DFT results

Au4ZnAl2 in Pbam was studied in DFT (r2SCAN), where its E_hull equals 49 meV/atom, its E_coh equals 3.47 eV per atom, its electronic density of states at the Fermi level N(E_F) equals 0.24 per eV per atom, its band value of the electronic specific heat coefficient equals 3.99 mJ/(mol K²), its crystal density equals 12.13 g/cm^3 and its DFT+SOC formation energy equals -0.297 eV per atom.

Within r2SCAN+U+rVV10, CrOBr2 in Immm, #71 is found to have an E_hull of 219 meV/atom, an electronic density of states at the Fermi level N(E_F) of 0.19 per eV per atom, a band value of the electronic specific heat coefficient of 1.76 mJ/(mol K²) and a crystal density of 4.67 g/cm^3.

Ba2YCu2CoO7 in Pmmm, #47 was studied in DFT (r2SCAN), where its E_hull equals 32 meV/atom, its E_coh equals 5.27 eV per atom, its electronic density of states at the Fermi level N(E_F) equals 0.17 per eV per atom, its band value of the electronic specific heat coefficient equals 5.3 mJ/(mol K²) and its crystal density equals 6.33 g/cm^3.

Ni2SbTe in P-6m2 was studied in DFT (r2SCAN), where its E_hull equals 42 meV/atom, its E_coh equals 3.73 eV per atom, its electronic density of states at the Fermi level N(E_F) equals 0.59 per eV per atom, its band value of the electronic specific heat coefficient equals 5.56 mJ/(mol K²), its crystal density equals 8.60 g/cm^3 and its DFT+SOC formation energy equals -0.191 eV per atom.

Within DFT (r2SCAN), Ti2CrAg in P4/mmm, #123 is found to have an E_hull of 76 meV/atom, an E_coh of 3.89 eV per atom, an electronic density of states at the Fermi level N(E_F) of 0.62 per eV per atom, a band value of the electronic specific heat coefficient of 5.88 mJ/(mol K²) and a crystal density of 6.60 g/cm^3.

Within DFT (r2SCAN), Pt3CuAl2 in P4/mmm is found to have an E_hull of 61 meV/atom, an E_coh of 5.50 eV per atom, an electronic density of states at the Fermi level N(E_F) of 0.29 per eV per atom, a band value of the electronic specific heat coefficient of 4.02 mJ/(mol K²), a crystal density of 13.89 g/cm^3 and a DFT+SOC formation energy of -0.786 eV per atom.

Cu4Se5S in Pmmn was studied in DFT (r2SCAN), where its E_hull equals 71 meV/atom, its E_coh equals 3.23 eV per atom, its electronic density of states at the Fermi level N(E_F) equals 0.64 per eV per atom, its band value of the electronic specific heat coefficient equals 15.2 mJ/(mol K²) and its crystal density equals 5.86 g/cm^3.

NbV2B6 in P6/mmm was studied in DFT (r2SCAN), where its E_hull equals 32 meV/atom, its E_coh equals 6.62 eV per atom, its electronic density of states at the Fermi level N(E_F) equals 0.41 per eV per atom, its band value of the electronic specific heat coefficient equals 8.73 mJ/(mol K²) and its crystal density equals 5.76 g/cm^3.

Y3CoIn3Si2 in P-62m, #189 was studied in DFT (r2SCAN), where its E_hull equals 106 meV/atom, its E_coh equals 4.34 eV per atom, its electronic density of states at the Fermi level N(E_F) equals 0.22 per eV per atom, its band value of the electronic specific heat coefficient equals 4.68 mJ/(mol K²) and its crystal density equals 6.35 g/cm^3.

Within DFT (r2SCAN), Co4B3 in Pnma, #62 is found to have an E_hull of 72 meV/atom, an E_coh of 5.53 eV per atom, an electronic density of states at the Fermi level N(E_F) of 0.48 per eV per atom, a band value of the electronic specific heat coefficient of 7.84 mJ/(mol K²) and a crystal density of 7.84 g/cm^3.

MnNbS4 in P2/m, #10 was studied in r2SCAN+rVV10, where its E_hull equals 81 meV/atom, its E_coh equals 4.70 eV per atom, its electronic density of states at the Fermi level N(E_F) equals 0.34 per eV per atom, its band value of the electronic specific heat coefficient equals 4.86 mJ/(mol K²) and its crystal density equals 3.85 g/cm^3.

Within DFT (r2SCAN), LaInO in P4/nmm, #129 is found to have an E_hull of 29 meV/atom, an E_coh of 5.34 eV per atom, an electronic density of states at the Fermi level N(E_F) of 0.48 per eV per atom, a band value of the electronic specific heat coefficient of 3.39 mJ/(mol K²) and a crystal density of 6.25 g/cm^3.

Ag2PdSn in F-43m, #216 was studied in DFT (r2SCAN), where its E_hull equals 99 meV/atom, its E_coh equals 3.43 eV per atom, its electronic density of states at the Fermi level N(E_F) equals 0.31 per eV per atom, its band value of the electronic specific heat coefficient equals 2.96 mJ/(mol K²), its crystal density equals 10.35 g/cm^3 and its DFT+SOC formation energy equals -0.149 eV per atom.

Mg14GaSn in P4/mmm, #123 was studied in DFT (r2SCAN), where its E_hull equals 44 meV/atom, its E_coh equals 1.91 eV per atom, its electronic density of states at the Fermi level N(E_F) equals 0.34 per eV per atom, its band value of the electronic specific heat coefficient equals 12.8 mJ/(mol K²), its crystal density equals 2.50 g/cm^3 and its DFT+SOC formation energy equals -0.035 eV per atom.

Mn2NiAl in I-4m2, #119 was studied in DFT (r2SCAN), where its E_hull equals 31 meV/atom, its E_coh equals 3.99 eV per atom, its electronic density of states at the Fermi level N(E_F) equals 0.35 per eV per atom, its band value of the electronic specific heat coefficient equals 3.28 mJ/(mol K²) and its crystal density equals 6.42 g/cm^3.

Within DFT (r2SCAN), YNi5Ge2 in Immm is found to have an E_hull of 54 meV/atom, an E_coh of 4.81 eV per atom, an electronic density of states at the Fermi level N(E_F) of 0.59 per eV per atom, a band value of the electronic specific heat coefficient of 11.20 mJ/(mol K²) and a crystal density of 7.95 g/cm^3.

Within r2SCAN+U+rVV10, Cs2VI5Cl in Cm, #8 is found to have an E_hull of 74 meV/atom, an electronic density of states at the Fermi level N(E_F) of 0.31 per eV per atom, a band value of the electronic specific heat coefficient of 6.57 mJ/(mol K²), a crystal density of 4.66 g/cm^3 and a DFT+SOC formation energy of -1.165 eV per atom.

Within DFT (r2SCAN), Cu2PdSiS4 in I-42m, #121 is found to have an E_hull of 88 meV/atom, an E_coh of 4.01 eV per atom, an electronic density of states at the Fermi level N(E_F) of 0.44 per eV per atom, a band value of the electronic specific heat coefficient of 8.32 mJ/(mol K²) and a crystal density of 4.51 g/cm^3.

Within DFT (r2SCAN), Pd4Au3Ga in I4/mmm, #139 is found to have an E_hull of 15 meV/atom, an E_coh of 3.98 eV per atom, an electronic density of states at the Fermi level N(E_F) of 0.16 per eV per atom, a band value of the electronic specific heat coefficient of 3.04 mJ/(mol K²), a crystal density of 14.3 g/cm^3 and a DFT+SOC formation energy of -0.298 eV per atom.

Within DFT (r2SCAN), VCrFe in P4/nmm, #129 is found to have an E_hull of 0.0 meV/atom, an E_coh of 4.35 eV per atom, an electronic density of states at the Fermi level N(E_F) of 0.42 per eV per atom, a band value of the electronic specific heat coefficient of 3.00 mJ/(mol K²) and a crystal density of 6.97 g/cm^3.

Within DFT (r2SCAN), RhCu2Au in P4/mmm, #123 is found to have an E_hull of 70 meV/atom, an E_coh of 4.13 eV per atom, an electronic density of states at the Fermi level N(E_F) of 0.79 per eV per atom, a band value of the electronic specific heat coefficient of 7.44 mJ/(mol K²), a crystal density of 13.06 g/cm^3 and a DFT+SOC formation energy of 0.028 eV per atom.

Rh2CuAl in Fm-3m, #225 was studied in DFT (r2SCAN), where its E_hull equals 41 meV/atom, its E_coh equals 5.16 eV per atom, its electronic density of states at the Fermi level N(E_F) equals 0.81 per eV per atom, its band value of the electronic specific heat coefficient equals 7.64 mJ/(mol K²) and its crystal density equals 9.49 g/cm^3.

SrPd4Ag2 in I4/mmm, #139 was studied in DFT (r2SCAN), where its E_hull equals 66 meV/atom, its E_coh equals 3.69 eV per atom, its electronic density of states at the Fermi level N(E_F) equals 0.30 per eV per atom, its band value of the electronic specific heat coefficient equals 5.04 mJ/(mol K²) and its crystal density equals 9.43 g/cm^3.

Pt2Cu3Au3 in Immm was studied in DFT (r2SCAN), where its E_hull equals 56 meV/atom, its E_coh equals 4.22 eV per atom, its electronic density of states at the Fermi level N(E_F) equals 0.41 per eV per atom, its band value of the electronic specific heat coefficient equals 7.76 mJ/(mol K²), its crystal density equals 16.42 g/cm^3 and its DFT+SOC formation energy equals -0.063 eV per atom.

Within DFT (r2SCAN), NiPt3B in R-3m, #166 is found to have an E_hull of 72 meV/atom, an E_coh of 5.73 eV per atom, an electronic density of states at the Fermi level N(E_F) of 0.29 per eV per atom, a band value of the electronic specific heat coefficient of 3.45 mJ/(mol K²), a crystal density of 15.88 g/cm^3 and a DFT+SOC formation energy of -0.128 eV per atom.

Rh2In3 in Immm was studied in DFT (r2SCAN), where its E_hull equals 96 meV/atom, its E_coh equals 4.00 eV per atom, its electronic density of states at the Fermi level N(E_F) equals 0.38 per eV per atom, its band value of the electronic specific heat coefficient equals 4.50 mJ/(mol K²) and its crystal density equals 9.75 g/cm^3.

Within DFT (r2SCAN), Rh2TaIn in Pmmm, #47 is found to have an E_hull of 15 meV/atom, an E_coh of 5.83 eV per atom, an electronic density of states at the Fermi level N(E_F) of 0.61 per eV per atom, a band value of the electronic specific heat coefficient of 5.80 mJ/(mol K²), a crystal density of 12.87 g/cm^3 and a DFT+SOC formation energy of -0.525 eV per atom.

Within DFT (r2SCAN), Sc2Rh5B4 in Fmmm, #69 is found to have an E_hull of 47 meV/atom, an E_coh of 6.16 eV per atom, an electronic density of states at the Fermi level N(E_F) of 0.33 per eV per atom, a band value of the electronic specific heat coefficient of 8.6 mJ/(mol K²) and a crystal density of 7.65 g/cm^3.

Within DFT (r2SCAN), LaSn2 in Cmcm is found to have an E_hull of 31 meV/atom, an E_coh of 4.18 eV per atom, an electronic density of states at the Fermi level N(E_F) of 0.55 per eV per atom, a band value of the electronic specific heat coefficient of 3.87 mJ/(mol K²), a crystal density of 6.88 g/cm^3 and a DFT+SOC formation energy of -0.700 eV per atom.

LaAg4Al2 in I4/mmm was studied in DFT (r2SCAN), where its E_hull equals 44 meV/atom, its E_coh equals 3.49 eV per atom, its electronic density of states at the Fermi level N(E_F) equals 0.40 per eV per atom, its band value of the electronic specific heat coefficient equals 6.58 mJ/(mol K²) and its crystal density equals 7.68 g/cm^3.

Fe3Pd12Ag in P4/mmm, #123 was studied in DFT (r2SCAN), where its E_hull equals 16 meV/atom, its E_coh equals 4.26 eV per atom, its electronic density of states at the Fermi level N(E_F) equals 0.68 per eV per atom, its band value of the electronic specific heat coefficient equals 25.8 mJ/(mol K²) and its crystal density equals 11 g/cm^3.

AgAu2Sn6 in C2/m, #12 was studied in DFT (r2SCAN), where its E_hull equals 84 meV/atom, its E_coh equals 3.23 eV per atom, its electronic density of states at the Fermi level N(E_F) equals 0.29 per eV per atom, its band value of the electronic specific heat coefficient equals 6.21 mJ/(mol K²), its crystal density equals 8.90 g/cm^3 and its DFT+SOC formation energy equals 0.016 eV per atom.